DFT results

With SG4, we obtain for PtPdIn (C2/m) a volume of the conventional unit cell (12 atoms) of 195.1 Å³ and a volume per atom of 16.26 Å³. With DFT (PBEsol), we obtain for Ti₄Cu₅Ag₇ (P4̄3m) a unit-cell volume (Z = 1) of 237.6 Å³. Calculations on ScZn3 (P63/mmc) with r2SCAN+rVV10 yield a unit-cell volume of 126.9 Å³ and a number of formula units Z of 2. Calculations on niobium indium carbide MAX phase with PET-OMat-S (machine-learned potential) yield a unit-cell volume of 128.9 Å³ and a number of atoms in the cell of 8. Calculations on ThOs₂ (Fd3̄m) with DFT (r2SCAN) yield a cell volume V (24 atoms) of 455.5 Å³ and a volume per atom of 18.98 Å³. Calculations on UCdO₄ (Cmmm) with DFT (PBEsol) yield a cell volume (Z = 2) of 169.4 Å³. With DFT-LDA, we obtain for As2SbTe2S (P-3m1) a unit cell volume (Z = 1) of 143.7 Å³. Calculations on LiBa2AsO (P21/m) with r2SCAN+rVV10 yield a volume of the conventional unit cell (Z = 2) of 246.7 Å³ and a volume per atom of 24.67 Å³. With PET-MAD-S 1.6 (machine-learned potential), we obtain for WRu₂Al (Fm3̄m) a cell volume of 227.4 Å³, a number of formula units Z of 4 and a volume per atom of 14.21 Å³. With PW91, we obtain for CdZnSSe (P3m1) a cell volume V of 100.9 Å³ and a number of formula units Z of 1. Calculations on BaTa₃₆Re₁₀P₄ (P4/mmm) with r2SCAN+rVV10 yield a unit-cell volume (Z = 1) of 896.6 Å³ and a volume per atom of 17.58 Å³. With hybrid DFT (HSE06), we obtain for MnHgS₂ (Pmc2₁) (remark: not the ground state) a cell volume V of 193.7 Å³ and a number of atoms in the cell of 8. Calculations on Zn3S2Se (Imm2) with HISS yield a cell volume V (Z = 2) of 246.8 Å³ and a volume per atom of 20.57 Å³. Calculations on Zn₃S₂Te (I4̄m2) with DFT-LDA yield a conventional cell volume of 260.2 Å³, a number of atoms in the cell of 12 and a volume per atom of 21.68 Å³. Calculations on Sn₄Se₂STe (Cmmm) with DFT (PBEsol) yield a conventional cell volume of 426.7 Å³ and a number of formula units Z of 2. With DFT-LDA, we obtain for GeSi3 (P-4m2) a unit-cell volume (4 atoms) of 81.29 Å³. With r2SCAN+rVV10, we obtain for Ni₁₁Si₅ (Pm3̄m) a conventional cell volume of 167.6 Å³ and a number of atoms in the cell of 16. Calculations on Sc₃InYN₅ (R3m) with DFT (PBEsol) yield a unit cell volume (hexagonal axes, Z = 3) of 361.4 Å³. With BKS (force field), we obtain for low quartz (silicon(IV) oxide) a unit-cell volume of 114.5 Å³ and a number of formula units Z of 3. Calculations on SrGaAlTe₄ (I222) with DFT-LDA yield a cell volume V of 434.2 Å³, a number of formula units Z of 2 and a volume per atom of 31.02 Å³. Calculations on KLi₂VO₄ (I4̄2m) with MACE-MPA-0+D3(BJ) (machine-learned potential) yield a conventional cell volume (16 atoms) of 201.3 Å³ and a volume per atom of 12.58 Å³. With r2SCAN+D4, we obtain for calcium indium oxide (Cmcm) a volume of the conventional unit cell (28 atoms) of 351.4 Å³ and a volume per atom of 12.55 Å³. Calculations on zirconium monosilicide (Fm3̄m) with DFT (PBEsol) yield a volume of the conventional unit cell of 152.6 Å³ and a number of atoms in the cell of 8. With DFT-LDA, we obtain for cadmium monosulfide (P6₃mc) a unit cell volume of 289.1 Å³ and a number of formula units Z of 6.